{"formula": "ordered Sn0.875Ge0.125O2", "sg": "Immm", "case": "(010) surface, outermost layer 4 O, subsurface Sn7GeO8, from the bulk band edges", "xc": "DFT (r2SCAN)", "VBM depth below vacuum [eV]": 8.03}
{"formula": "LaAuSe2 (lanthanum gold selenide)", "sg": "Pbcm", "case": "(001) surface, outermost layer a half-occupied layer of AuSe, subsurface LaSe, from the bulk band edges", "xc": "r2SCAN+rVV10", "VBM depth below vacuum [eV]": 5.79}
{"formula": "Ruddlesden–Popper NaPrTiO4", "case": "(001) surface, outermost layer Na, subsurface O, from the bulk band edges", "xc": "DFT (r2SCAN)", "remark": "4f levels left out", "VBM depth below vacuum [eV]": 5.05}
{"formula": "KUF6 (potassium uranium fluoride)", "sg": "R-3", "case": "(11-20) surface, film thickness 3.8 Å", "xc": "DFT-PBEsol", "VBM depth below vacuum [eV]": 5.55}
{"formula": "BeHgS2 (beryllium mercury sulfide)", "sg": "Pmn21", "case": "(100) surface, film thickness 5.5 Å", "xc": "hybrid DFT (HSE06)", "VBM depth below vacuum [eV]": 6.75}
{"formula": "SrCaNi(PO4)2", "sg": "P-1", "case": "(01-1) surface, outermost layer 2 O, subsurface O, from the bulk band edges", "xc": "hybrid DFT (HSE06)", "VBM depth below vacuum [eV]": 7.42}
{"formula": "PbSnSe2", "sg": "P4/nmm", "case": "(101) surface, 8.0 Å film", "xc": "DFT-PBEsol", "VBM depth below vacuum [eV]": 4.35}
{"formula": "β-Li3TaO4", "case": "(110) surface, outermost layer Li2O2, subsurface Li, from the bulk band edges", "xc": "DFT (r2SCAN)", "VBM depth below vacuum [eV]": 6.21}
{"formula": "Sb2SSeTe", "case": "isolated sheet", "xc": "TASK", "VBM depth below vacuum [eV]": 5.06}
{"formula": "ZnTa2O6", "sg": "P42/mnm", "case": "(110) surface, ending in 2 O over O, from the bulk band edges", "xc": "DFT (r2SCAN)", "VBM depth below vacuum [eV]": 7.64}
{"formula": "ordered ZnSnSb1.5P0.5", "sg": "C2", "case": "(001) surface, outermost layer a half-occupied layer of Sb, subsurface Zn, from the bulk band edges", "xc": "hybrid DFT (HSE06)", "VBM depth below vacuum [eV]": 4.66}
{"formula": "Ca3(AsO4)2", "sg": "P21/c", "case": "(010) surface", "xc": "DFT (r2SCAN)", "VBM depth below vacuum [eV]": 7.28}
{"formula": "NaLa2OsO6 (sodium lanthanum osmium oxide)", "sg": "P21/c", "case": "(010) surface, outermost layer O, subsurface O and La, from the bulk band edges", "xc": "DFT (r2SCAN)", "VBM depth below vacuum [eV]": 4.83}
{"formula": "C6H5O4N3", "sg": "P21/c", "case": "(001) surface", "xc": "r2SCAN+rVV10", "VBM depth below vacuum [eV]": 6.09}
{"formula": "Ag4TeO5", "sg": "I4/m", "case": "(001) surface, film thickness 7.8 Å", "xc": "DFT (r2SCAN)", "VBM depth below vacuum [eV]": 5.79}
{"formula": "Pr(SO4)Cl", "sg": "P21/c", "case": "(100) surface, outermost layer a half-occupied layer of O, subsurface SO, from the bulk band edges", "xc": "DFT (r2SCAN)", "remark": "4f levels left out", "VBM depth below vacuum [eV]": 8.82}
{"formula": "Cs4SiS4", "sg": "P42/nmc", "case": "(110) surface", "xc": "DFT (r2SCAN)", "VBM depth below vacuum [eV]": 3.43}
{"formula": "Ti(CO3)2", "sg": "P21/c", "case": "(001) surface, outermost layer a half-occupied layer of O, subsurface C, from the bulk band edges", "xc": "DFT (r2SCAN)", "VBM depth below vacuum [eV]": 7.83}
{"formula": "AgHg2BS4", "sg": "Pmn21", "case": "(110) surface, outermost layer Ag, subsurface S, from the bulk band edges", "xc": "hybrid DFT (HSE06)", "VBM depth below vacuum [eV]": 5.95}
{"formula": "Ba2Ag(PO4)2", "sg": "C2/m", "case": "(001) surface, outermost layer O, subsurface O and Ba, from the bulk band edges", "xc": "hybrid DFT (HSE06)", "VBM depth below vacuum [eV]": 6.49}
{"formula": "BaY2ZnO5 (barium yttrium zinc oxide)", "sg": "Pnma", "case": "(001) surface, outermost layer BaO, subsurface Y, from the bulk band edges", "xc": "hybrid DFT (HSE06)", "VBM depth below vacuum [eV]": 4.56}
{"formula": "Rb2AgNbS4 (rubidium silver niobium sulfide)", "sg": "Fddd", "case": "(001) surface, outermost layer Rb, subsurface 2 S, from the bulk band edges", "xc": "r2SCAN+rVV10", "VBM depth below vacuum [eV]": 4.94}
{"formula": "Ag2ZnIn2S5 (silver zinc indium sulfide)", "sg": "Cm", "case": "(010) surface, outermost layer Ag2ZnIn2S5, subsurface Ag2ZnIn2S5, from the bulk band edges", "xc": "hybrid DFT (HSE06)", "VBM depth below vacuum [eV]": 6.01}
{"formula": "Bi4O7 (bismuth oxide)", "sg": "P-1", "case": "(110) surface, outermost layer Bi, subsurface O, from the bulk band edges", "xc": "DFT (r2SCAN)", "VBM depth below vacuum [eV]": 5.14}
{"formula": "HfW2O8 (hafnium tungsten oxide)", "sg": "P-3m1", "case": "isolated sheet, 2 monolayers", "xc": "TASK", "VBM depth below vacuum [eV]": 9.56}
{"formula": "YPSe3S", "sg": "P-1", "case": "(010) surface, outermost layer a half-occupied layer of S, subsurface Y, from the bulk band edges", "xc": "hybrid DFT (HSE06)", "VBM depth below vacuum [eV]": 6.58}
{"formula": "CuGaGeTe4", "sg": "I-4", "case": "(101) surface, outermost layer Te, subsurface Cu, from the bulk band edges", "xc": "r2SCAN+rVV10", "VBM depth below vacuum [eV]": 5.28}
{"formula": "Ba2LaAlSe5 (barium lanthanum aluminum selenide)", "sg": "Cmc21", "case": "(010) surface, outermost layer LaSe, subsurface Se, from the bulk band edges", "xc": "hybrid DFT (HSE06)", "VBM depth below vacuum [eV]": 5.53}
{"formula": "CuHPO4", "sg": "R-3", "case": "(10-11) surface, outermost layer CuHO2, subsurface O and O, from the bulk band edges", "xc": "hybrid DFT (HSE06)", "VBM depth below vacuum [eV]": 8.80}
{"formula": "HfO2", "sg": "Pmn21", "case": "(100) surface, 5.1 Å film", "xc": "hybrid DFT (HSE06)", "VBM depth below vacuum [eV]": 6.07}
{"formula": "BeP2 (beryllium phosphide)", "sg": "P41212", "case": "(111) surface, outermost layer BeP2, subsurface 3 P, from the bulk band edges", "xc": "hybrid DFT (HSE06)", "VBM depth below vacuum [eV]": 6.17}